DFT results

Ba2BN2H (Pnma) / r2SCAN meta-GGA / electrons per atom (filled shells, H 1s) 1.6 / band centre from the valence band top (filled shells, H 1s) -1.35 eV
Ca2MnIr4Ge3 (P-4m2) / r2SCAN meta-GGA / electrons per atom (filled shells, Ge 4p) 3.0 / band centre from the Fermi level (filled shells, Ge 4p) -4.16 eV
GaTi4Se8 (R-3m) / r2SCAN meta-GGA / electrons per atom (filled shells, Ga 4s) 1.6 / band centre from the Fermi level (filled shells, Ga 4s) -4.73 eV / electrons per atom (filled shells, Ga 4p) 1.3 / electrons per atom (filled shells, Ti 3d) 2.7 / band centre from the Fermi level (filled shells, Ti 3d) -3.01 eV / electrons per atom (filled shells, Se 4p) 4.5
BaSr12 (I4/m) / r2SCAN meta-GGA / electrons per atom (filled shells, Ba 5p) 6.0 / band centre from the Fermi level (filled shells, Ba 5p) -14.75 eV
LaMgRu (P-62m) / r2SCAN meta-GGA / electrons per atom (filled shells, La 5d) 2.4 / band centre from the Fermi level (filled shells, La 5d) -1.91 eV / electrons per atom (filled shells, La 4f) 0.2 / band centre from the Fermi level (filled shells, La 4f) -1.13 eV / electrons per atom (filled shells, Ru 4d) 7.8 / band centre from the Fermi level (filled shells, Ru 4d) -1.35 eV
ZrPd2Au2 (C2/m) / r2SCAN meta-GGA / electrons per atom (filled shells, Zr 4d) 2.9 / band centre from the Fermi level (filled shells, Zr 4d) -2.88 eV / electrons per atom (filled shells, Pd 4d) 9.3 / band centre from the Fermi level (filled shells, Pd 4d) -2.80 eV / electrons per atom (filled shells, Au 5d) 9.6 / band centre from the Fermi level (filled shells, Au 5d) -4.74 eV
ordered Hf3In0.25Al0.75 (P4/mmm) / r2SCAN meta-GGA / electrons per atom (filled shells, Hf 5d) 3.1 / band centre from the Fermi level (filled shells, Hf 5d) -1.72 eV / electrons per atom (filled shells, In 5s) 1.0 / band centre from the Fermi level (filled shells, In 5s) -6.64 eV / electrons per atom (filled shells, In 5p) 2.4 / band centre from the Fermi level (filled shells, In 5p) -2.79 eV
La3ZnAl (Cmcm) / r2SCAN meta-GGA / electrons per atom (filled shells, La 5d) 2.4 / band centre from the Fermi level (filled shells, La 5d) -1.42 eV / electrons per atom (filled shells, La 4f) 0.1 / band centre from the Fermi level (filled shells, La 4f) -0.83 eV / electrons per atom (filled shells, Zn 3d) 9.9 / band centre from the Fermi level (filled shells, Zn 3d) -7.20 eV
C5H3Cl2NS5 (P-1) / r²SCAN+rVV10 / electrons per atom (filled shells, C 2p) 2.6 / band centre from the valence band top (filled shells, C 2p) -5.41 eV / electrons per atom (filled shells, H 1s) 0.6 / band centre from the valence band top (filled shells, H 1s) -5.72 eV / electrons per atom (filled shells, N 2p) 2.7 / band centre from the valence band top (filled shells, N 2p) -5.79 eV
Y5Sc5Si6 (Amm2) / r2SCAN meta-GGA / electrons per atom (filled shells, Y 4d) 2.1 / band centre from the Fermi level (filled shells, Y 4d) -1.74 eV / electrons per atom (filled shells, Sc 3d) 1.8 / band centre from the Fermi level (filled shells, Sc 3d) -1.68 eV / electrons per atom (filled shells, Si 3p) 3.3 / band centre from the Fermi level (filled shells, Si 3p) -2.21 eV
La3W2N6 (I4/mmm) / r2SCAN meta-GGA / electrons per atom (filled shells, N 2p) 4.0 / band centre from the Fermi level (filled shells, N 2p) -4.40 eV
Nb5GaSi2 (I4/mcm) / r2SCAN meta-GGA / electrons per atom (filled shells, Si 3p) 2.8 / band centre from the Fermi level (filled shells, Si 3p) -3.85 eV